1. In4AgSbSe8 (R3m, #160), at 300 K: r2SCAN+rVV10 phonon frequency at 50% of cumulative κ_lat (grain size 100 nm) 27 cm-1, phonon frequency at 90% of cumulative κ_lat (grain size 100 nm) 91 cm-1
2. WCoSmNaO6 (P21, #4), at 600 K: r2SCAN+U phonon frequency at 50% of cumulative κ_lat (grain size 100 nm) 57 cm-1, phonon frequency at 90% of cumulative κ_lat (grain size 100 nm) 227 cm-1
3. K3Tb(PO4)2 (P21/m), at 600 K: r2SCAN meta-GGA phonon frequency at 50% of cumulative κ_lat (grain size 100 nm) 54 cm-1, phonon frequency at 90% of cumulative κ_lat (grain size 100 nm) 262 cm-1
4. rubidium holmium sulfide (RbHoS2) (R-3m, #166), at 600 K: r2SCAN+rVV10 phonon frequency at 50% of cumulative κ_lat (grain size 100 nm) 61 cm-1, phonon frequency at 90% of cumulative κ_lat (grain size 100 nm) 116 cm-1
5. AlTe (C2/m), at 600 K: r2SCAN+rVV10 phonon frequency at 50% of cumulative κ_lat (grain size 100 nm) 48 cm-1, phonon frequency at 90% of cumulative κ_lat (grain size 100 nm) 90 cm-1
6. CuBSe2 (C2/m, #12), at 600 K: r2SCAN meta-GGA phonon frequency at 50% of cumulative κ_lat (grain size 100 nm) 72 cm-1
7. RbPt(SO4)2 (P-1), at 300 K: r2SCAN meta-GGA phonon frequency at 50% of cumulative κ_lat (grain size 100 nm) 51 cm-1, phonon frequency at 90% of cumulative κ_lat (grain size 100 nm) 398 cm-1
8. Ba3MgNb2O9 (P-3m1), at 600 K: r2SCAN meta-GGA phonon frequency at 50% of cumulative κ_lat (grain size 100 nm) 82 cm-1, phonon frequency at 90% of cumulative κ_lat (grain size 100 nm) 332 cm-1